Calculated properties

[HSEsol] AgZn2InTe4 (silver zinc indium telluride) [#82]: formation energy = -0.47 eV atom⁻¹
[DFT (r2SCAN)] K4Al3Si3O12Cl [P-43n]: formation energy = -2.95 eV atom⁻¹
[DFT (r2SCAN)] La2CuNpS5 (lanthanum copper neptunium sulfide) [#36]: formation energy = -2.04 eV atom⁻¹
[r²SCAN+rVV10] S2Se2SnTa [#164]: formation energy = -0.73 eV atom⁻¹
[r²SCAN+rVV10] hafnium(IV) telluride [#186]: formation energy = -0.97 eV atom⁻¹
[optB88-vdW] In4N2PSb [#115]: formation energy = 0.13 eV atom⁻¹
[DFT (r2SCAN)] Ca2Cu4AuGe3 (calcium copper gold germanide) [#115]: formation energy = -0.36 eV atom⁻¹
[r²SCAN+U] Cr2IO4P [#14]: formation energy = -1.98 eV atom⁻¹
[DFT (r2SCAN)] InHf3N2 (indium hafnium nitride) [#194]: formation energy = -1.37 eV atom⁻¹
[DFT (r2SCAN)] intermetallic Zr3FeRh2 [#123]: formation energy = -0.58 eV atom⁻¹
[DFT (r2SCAN)] AsS3Sb [#14]: formation energy = -0.22 eV atom⁻¹
[DFT (r2SCAN)] SrAu3Al3 [P21/m]: formation energy = -0.56 eV atom⁻¹